First-principles data

r2SCAN+rVV10 run on trigonal CaSb₄Te₇ [P-3m1, trigonal] finished: mean phonon frequency (Ca) = 165 cm-1, mean phonon frequency (Sb) = 90 cm-1, mean phonon frequency (Te) = 90 cm-1
DFT-r2SCAN run on tetragonal barium silver tantalum oxide BaAg₂Ta₂O₇ [I4/mmm, tetragonal] finished: mean phonon frequency (Ag) = 78 cm-1, mean phonon frequency (Ba) = 130 cm-1, mean phonon frequency (Ta) = 169 cm-1, mean phonon frequency (O) = 400 cm-1
DFT-r2SCAN run on HgIr2S4 [Fd-3m] finished: mean phonon frequency (Hg) = 66 cm-1, mean phonon frequency (Ir) = 156 cm-1, mean phonon frequency (S) = 326 cm-1
DFT-r2SCAN run on trigonal yttrium copper indium oxide YCu₂InO₄ [P-3m1, trigonal] finished: mean phonon frequency (Y) = 193 cm-1, mean phonon frequency (Cu) = 160 cm-1, mean phonon frequency (In) = 160 cm-1, mean phonon frequency (O) = 442 cm-1
DFT-r2SCAN run on C15 NbCo₂ finished: mean phonon frequency (Nb) = 144 cm-1, mean phonon frequency (Co) = 221 cm-1
DFT-r2SCAN run on MgScGaO4 [Imma] finished: mean phonon frequency (Mg) = 340 cm-1, mean phonon frequency (Sc) = 306 cm-1, mean phonon frequency (Ga) = 240 cm-1, mean phonon frequency (O) = 459 cm-1
DFT-r2SCAN run on Cs2K2RuO4 [C2/m] finished: mean phonon frequency (Cs) = 72 cm-1, mean phonon frequency (K) = 132 cm-1, mean phonon frequency (Ru) = 199 cm-1, mean phonon frequency (O) = 348 cm-1
DFT-r2SCAN run on monoclinic MgAl₂TeO₆ [C2/c, monoclinic] finished: mean phonon frequency (Mg) = 308 cm-1, mean phonon frequency (Al) = 471 cm-1, mean phonon frequency (Te) = 184 cm-1, mean phonon frequency (O) = 468 cm-1
r2SCAN+U run on triclinic bismuth manganese vanadium oxide BiMnVO₅ [P-1, triclinic] finished: mean phonon frequency (Bi) = 106 cm-1, mean phonon frequency (Mn) = 187 cm-1, mean phonon frequency (V) = 412 cm-1, mean phonon frequency (O) = 409 cm-1
r2SCAN+U run on monoclinic barium zirconium vanadium oxide Ba₃Zr₂VO₉ [C2/m, monoclinic] finished: mean phonon frequency (Ba) = 107 cm-1, mean phonon frequency (Zr) = 230 cm-1, mean phonon frequency (V) = 292 cm-1, mean phonon frequency (O) = 372 cm-1
r2SCAN+U run on orthorhombic LiNiAsO₄ [Pnma, orthorhombic] finished: mean phonon frequency (Li) = 327 cm-1, mean phonon frequency (Ni) = 214 cm-1, mean phonon frequency (As) = 330 cm-1, mean phonon frequency (O) = 471 cm-1
r2SCAN+U run on orthorhombic strontium manganese titanium oxide Sr₄MnTiO₈ [Cmmm, orthorhombic] finished: mean phonon frequency (Sr) = 146 cm-1, mean phonon frequency (Mn) = 343 cm-1, mean phonon frequency (Ti) = 320 cm-1, mean phonon frequency (O) = 392 cm-1